First-principles data

TiGeSi [C2/c], Ge 3d core level, reference: germanium, in space group 227 | DFT-r2SCAN | EB referred to the Fermi level 28.69 eV | XPS chemical shift -0.67 eV | initial-state CLS -0.34 eV | final-state contribution to the core-level shift -0.33 eV
P6/mmm LaCu2(10-11) on Fm-3m NaBr(100) | r²SCAN+rVV10 | shortest interatomic distance across the interface 3.02 Å | interfacial dipole 0.709 eV
triclinic Mn-Fe-Pt-Ni compound Mn5FePt2Ni8 [P-1], under biaxial strain of -3% in the (001) plane | DFT-r2SCAN (remark: doubtful) | E_strain 24.23 meV per atom | ⟨σ∥⟩ (tension positive) -10.90 GPa
rhombohedral rubidium mercury arsenide (Rb4HgAs2) [R-3m] | r²SCAN+rVV10 | ΔHf -0.53 eV atom⁻¹
TiB [Cmcm] | DFT-r2SCAN | reflectance at a wavelength of 450 nm 42 % | reflectance at a wavelength of 550 nm 42 % | reflectance at a wavelength of 633 nm 47 % | reflectance at a wavelength of 650 nm 48 %
tetragonal La-Pt-Au-Ga compound La2Pt3AuGa4 [P-4m2] | DFT-r2SCAN | ρ × λ (worst axis) 28.3 ×10⁻¹⁶ Ω m²
monoclinic platinum scandium selenide (PtSc6Se5) [C2/m] | DFT-r2SCAN | Pt 5d PDOS at EF (states/eV/Pt atom) 0.080 | Sc 3d PDOS at EF (states/eV/Sc atom) 0.40 | Se 4p PDOS at EF (states/eV/Se atom) 0.036
triclinic C18H15CrNO3 [P-1] | DFT-HSE06 | computed bandgap energy 3.98 eV
CsYIn2Br6 [R3] | r²SCAN+SOC | directionally averaged hole effective mass (harmonic mean) 1.026 m_0
cubic Ru-Pd compound RuPd3 [Pm-3m] | OFR2 (remark: doubtful) | mean magnitude of the group velocity on the Fermi surface 3.346 10⁵ m/s
tetragonal europium rhodium germanide (EuRhGe3) [I4mm], (001) face, terminated by half a plane of Eu, with Ge beneath and, on the other side, terminated by half a plane of Eu, with Rh beneath | DFT-r2SCAN | average surface formation energy 1.37 J m⁻² | average isotropic surface stress (positive = tensile) 0.6 N/m
rhombohedral magnesium gold arsenide (Mg4Au3As) [R-3m] | DFT-r2SCAN | average net Bader charge per Mg atom 1.62 e | average net Bader charge per Au atom -1.58 e | average net Bader charge per As atom -1.75 e